DFT results

* Fe2Co2Ni3 (space group C2/m): r2SCAN with spin–orbit coupling spin contribution to the magnetization 1.73 T
* VCo8 (space group I4/mmm): r2SCAN with spin–orbit coupling spin contribution to the magnetization 1.37 T
* NiRh3Ga (space group Cmcm): r2SCAN with spin–orbit coupling spin contribution to the magnetization 0.22 T
* Ni2Rh4IrPt (space group P4/mmm): r2SCAN with spin–orbit coupling spin contribution to the magnetization 0.42 T
* CuMnIn2Se4 (space group I-42m): r2SCAN with spin–orbit coupling spin contribution to the magnetization 0.24 T
* Hg3MnS2F6 (space group P-3m1): r2SCAN with spin–orbit coupling spin contribution to the magnetization 0.16 T
* Sc3TaCo4 (space group Pmmm): r2SCAN with spin–orbit coupling spin contribution to the magnetization 0.22 T
* Cr2CoB2 (space group P4/mbm): r2SCAN with spin–orbit coupling spin contribution to the magnetization 1.21 T